Hf2Mo2N in No. 123 by r2SCAN => volume of the unit cell (Z = 2) 154.3 Å³
Ru3Pt2Ni in No. 123 by PBEsol => volume of the unit cell 80.41 Å³, number of atoms in the cell 6, volume per atom 13.40 Å³
LaAu12 in No. 139 by r2SCAN => volume of the unit cell (26 atoms) 503.1 Å³, volume per atom 19.35 Å³
ZrRuPtSi2 in No. 119 by r2SCAN => volume of the unit cell 155.8 Å³, number of atoms in the cell 10
MgTi3N4 in R-3m by r2SCAN => volume of the unit cell (hexagonal axes) 230.6 Å³, number of atoms in the cell 24, volume per atom 9.610 Å³
BiAuTe in No. 15 by r2SCAN+rVV10 => volume of the unit cell 685.0 Å³, number of formula units Z 8
Cd2Al3S6 in No. 217 by r2SCAN+rVV10 => volume of the unit cell 1066 Å³, number of formula units Z 4
Ga2SnSe3 in No. 156 by r2SCAN+rVV10 => volume of the unit cell (6 atoms) 162.0 Å³